First-principles data

Crystal	Symmetry	Theory	Result
Li13Si4	Pbam	DFT-r2SCAN	unscreened Drude ħω_p 2.22 eV; smallest principal Drude plasma energy ħω_p 1.32 eV; ħω of the lowest plasmon 13.12 eV; fraction of incident sunlight absorbed by an opaque specimen 60 %; visible light transmittance of a 10 nm film 32 %; width of the hyperbolic region 0.38 eV
Mn2V3	P4/mmm	DFT-r2SCAN	unscreened Drude ħω_p 4.02 eV; smallest principal Drude plasma energy ħω_p 2.88 eV; ħω of the lowest plasmon 10.31 eV; fraction of incident sunlight absorbed by an opaque specimen 42 %; visible light transmittance of a 10 nm film 21 %; width of the hyperbolic region 0.00 eV
IrTaZn	P-62m	DFT-r2SCAN	unscreened Drude ħω_p 3.55 eV; smallest principal Drude plasma energy ħω_p 3.01 eV; ħω of the lowest plasmon 15.12 eV; fraction of incident sunlight absorbed by an opaque specimen 47 %; visible light transmittance of a 10 nm film 18 %; width of the hyperbolic region 0.00 eV
Sc3TiCo4	P4/mmm	DFT-r2SCAN	unscreened Drude ħω_p 4.27 eV; smallest principal Drude plasma energy ħω_p 4.10 eV; ħω of the lowest plasmon 14.18 eV; fraction of incident sunlight absorbed by an opaque specimen 49 %; visible light transmittance of a 10 nm film 21 %; width of the hyperbolic region 0.00 eV
AuMnPd2	P4/mmm	DFT-r2SCAN	unscreened Drude ħω_p 5.69 eV; smallest principal Drude plasma energy ħω_p 5.63 eV; fraction of incident sunlight absorbed by an opaque specimen 40 %; visible light transmittance of a 10 nm film 14 %; width of the hyperbolic region 0.00 eV; interband ε2 averaged over 800–2500 nm 15
Nb4Si3W	I4/mcm	DFT-r2SCAN	unscreened Drude ħω_p 3.10 eV; smallest principal Drude plasma energy ħω_p 2.89 eV; ħω of the lowest plasmon 20.90 eV; localized surface plasmon resonance quality factor −ε1/ε2 at 633 nm 0.02; fraction of incident sunlight absorbed by an opaque specimen 42 %; visible light transmittance of a 10 nm film 19 %
Pt6RuTa2	C2/m	DFT-r2SCAN	unscreened Drude ħω_p 3.63 eV; smallest principal Drude plasma energy ħω_p 3.37 eV; ħω of the lowest plasmon 13.20 eV; localized surface plasmon resonance quality factor −ε1/ε2 at 633 nm 0.01; fraction of incident sunlight absorbed by an opaque specimen 38 %; visible light transmittance of a 10 nm film 16 %
CuSe2Te2	C2/c	r²SCAN+rVV10	unscreened Drude ħω_p 3.31 eV; smallest principal Drude plasma energy ħω_p 2.00 eV; ħω of the lowest plasmon 18.24 eV; fraction of incident sunlight absorbed by an opaque specimen 50 %; width of the hyperbolic region 0.00 eV
AuCaIn3	I4mm	DFT-r2SCAN	unscreened Drude ħω_p 5.41 eV; smallest principal Drude plasma energy ħω_p 3.59 eV; ħω of the lowest plasmon 10.93 eV; localized surface plasmon resonance quality factor −ε1/ε2 at 633 nm 0.24; fraction of incident sunlight absorbed by an opaque specimen 36 %; visible light transmittance of a 10 nm film 16 %
ScAu4In	Cmmm	DFT-r2SCAN	unscreened Drude ħω_p 5.01 eV; smallest principal Drude plasma energy ħω_p 4.65 eV; ħω of the lowest plasmon 11.03 eV; fraction of incident sunlight absorbed by an opaque specimen 41 %; visible light transmittance of a 10 nm film 20 %; width of the hyperbolic region 0.00 eV
Ti2InS	R3m	DFT-r2SCAN	unscreened Drude ħω_p 3.20 eV; smallest principal Drude plasma energy ħω_p 1.97 eV; ħω of the lowest plasmon 18.17 eV; fraction of incident sunlight absorbed by an opaque specimen 46 %; visible light transmittance of a 10 nm film 21 %; width of the hyperbolic region 0.00 eV
NbZn3Al3	R-3m	DFT-r2SCAN	unscreened Drude ħω_p 5.37 eV; smallest principal Drude plasma energy ħω_p 4.61 eV; ħω of the lowest plasmon 15.41 eV; fraction of incident sunlight absorbed by an opaque specimen 46 %; visible light transmittance of a 10 nm film 31 %; width of the hyperbolic region 0.00 eV
RuIr5	P4/mmm	DFT-r2SCAN	unscreened Drude ħω_p 9.60 eV; smallest principal Drude plasma energy ħω_p 8.85 eV; localized surface plasmon resonance quality factor −ε1/ε2 at 633 nm 0.59; fraction of incident sunlight absorbed by an opaque specimen 20 %; visible light transmittance of a 10 nm film 9 %; width of the hyperbolic region 0.00 eV
Sc6Pd5Si	Cmmm	DFT-r2SCAN	unscreened Drude ħω_p 4.05 eV; smallest principal Drude plasma energy ħω_p 3.77 eV; ħω of the lowest plasmon 12.17 eV; localized surface plasmon resonance quality factor −ε1/ε2 at 633 nm 0.57; fraction of incident sunlight absorbed by an opaque specimen 41 %; visible light transmittance of a 10 nm film 54 %
CoNSiY	P4/nmm	DFT-r2SCAN	unscreened Drude ħω_p 3.49 eV; ħω of the lowest plasmon 17.95 eV; fraction of incident sunlight absorbed by an opaque specimen 64 %; visible light transmittance of a 10 nm film 45 %; width of the hyperbolic region 0.00 eV; interband ε2 averaged over 800–2500 nm 6.1
Ga3Rh4Ti	P4/mmm	DFT-r2SCAN	unscreened Drude ħω_p 3.85 eV; smallest principal Drude plasma energy ħω_p 2.94 eV; ħω of the lowest plasmon 18.91 eV; fraction of incident sunlight absorbed by an opaque specimen 49 %; visible light transmittance of a 10 nm film 18 %; width of the hyperbolic region 0.00 eV